Task: estimate the r2SCAN result for cubic CoGaNiTa (space group F-43m).
Answer: states at Fermi level with spin-orbit coupling 0.43 per eV per atom

Task: estimate the HSE06 result for monoclinic F3OW (space group C2/m).
Answer: calculated band gap 0.71 eV